When Ni<sub>2</sub>Sb<sub>2</sub>TiV [I-42d] is calculated with DFT (r2SCAN), the volume of the conventional unit cell (Z = 4) is 415.4 Å³.

When As<sub>2</sub>Ba<sub>8</sub>N<sub>4</sub>PSbZn<sub>4</sub> [Cm] is calculated with hybrid DFT (HSE06), the volume of the conventional unit cell is 1063 Å³ and the number of formula units Z is 2.

When B<sub>8</sub>CdMg<sub>3</sub> [P6/mmm] is calculated with DFT (r2SCAN), the volume of the conventional unit cell is 119.1 Å³ and the number of formula units Z is 1.

We ran DFT (PBEsol) on NbZr<sub>2</sub> [P6/mmm] and found that its volume of the conventional unit cell is 60.79 Å³ and its number of formula units Z is 1.

When MoP<sub>2</sub> (molybdenum diphosphide) [C2/m] is calculated with DFT (PBEsol), the volume of the conventional unit cell (Z = 4) is 171.3 Å³ and the volume per atom is 14.27 Å³.

When Se [P3121] is calculated with PET-OMat-S+D3(BJ) (machine-learned potential), the volume of the conventional unit cell (3 atoms) is 75.89 Å³.

We ran DFT (LDA) on SnP (tin monophosphide) [R-3m] and found that its volume of the conventional unit cell (hexagonal axes, 12 atoms) is 302.5 Å³ and its volume per atom is 25.21 Å³.

We ran hybrid DFT (HSE06) on ZrTiNbPd [Cmm2] and found that its volume of the conventional unit cell is 142.6 Å³ and its number of atoms in the cell is 8.

We ran PET-MAD-S 1.6 (machine-learned potential) on BaO<sub>6</sub>SrZr<sub>2</sub> [P4/mmm] and found that its volume of the conventional unit cell is 145.3 Å³ and its number of formula units Z is 1.

We ran hybrid DFT (HSE06) on Sb<sub>2</sub>Se<sub>5</sub>Sn<sub>2</sub> [Cm] and found that its volume of the conventional unit cell (18 atoms) is 514.8 Å³.

When Al<sub>5</sub>Co<sub>2</sub>IrNi<sub>2</sub> [C2/m] is calculated with hybrid DFT (HSE06), the volume of the conventional unit cell (20 atoms) is 238.3 Å³ and the volume per atom is 11.91 Å³.

When LaBSe3 [Pna21] is calculated with DFT (r2SCAN), the volume of the conventional unit cell is 486.6 Å³ and the number of atoms in the cell is 20.